DFT results

| Crystal | Space group | Functional | Result |
|---|---|---|---|
| LuPtIn | P-62m | r2SCAN meta-GGA | hull distance 0.0 meV atom⁻¹; crystal binding energy relative to isolated atoms 5.22 eV/atom; DOS at EF 0.67 per eV per atom; γ_bare 4.77 mJ/(mol K²); D_calc 12.93 g/cc; formation energy E_f calculated with spin–orbit coupling (SOC) -1.076 eV/atom |
| Ti2Pd5Cu | I4/mmm | r2SCAN meta-GGA | hull distance 73 meV atom⁻¹; crystal binding energy relative to isolated atoms 4.74 eV/atom; DOS at EF 0.64 per eV per atom; γ_bare 12.08 mJ/(mol K²); D_calc 9.89 g/cc |
| Al₅Ru | No. 140 | r2SCAN meta-GGA | hull distance 59 meV atom⁻¹; crystal binding energy relative to isolated atoms 4.39 eV/atom; DOS at EF 0.42 per eV per atom; γ_bare 5.94 mJ/(mol K²); D_calc 3.95 g/cc |
| PuAuSbH | P4/nmm | r2SCAN meta-GGA | hull distance 24 meV atom⁻¹; crystal binding energy relative to isolated atoms 3.47 eV/atom; DOS at EF 0.52 per eV per atom; γ_bare 4.92 mJ/(mol K²); D_calc 12.58 g/cc; formation energy E_f calculated with spin–orbit coupling (SOC) -0.559 eV/atom |